DFT results

Al4Zn3Ba (No. 123) was studied in r²SCAN, where its reflectance at 450 nm equals 64 %, its reflectance at 550 nm equals 57 %, its reflectance at 633 nm equals 59 % and its reflectance at 650 nm equals 58 %.
Within HSE, a (111)-oriented double perovskite UMgBa2O6 surface (a half-occupied layer of Mg termination above BaO3, from the bulk band edges) is found to have a valence band maximum below the vacuum level of 5.3 eV.
Within r²SCAN, MnCd2In4Pb2 (C2/m) (wavelength: 633, thickness: 10) is found to have a mean absorption cross section per unit volume of a small sphere in water at wavelengths from 400 to 700 nm of 9.2 μm² per μm³, a mean absorption cross section per unit volume of a small sphere in water at wavelengths from 700 to 1350 nm of 2.0 μm² per μm³ and an imaginary part of the interband dielectric function averaged over 800–2500 nm of 82.6.
LaSr2F7 (No. 156) was studied in r²SCAN, where its formation energy per atom equals -4.3 eV per atom.